First-principles data

With rev-vdW-DF2, we obtain for orthorhombic NbWTa2Te8 (No. 25) a unit-cell volume of 316.8 Å³ and a number of formula units Z of 1.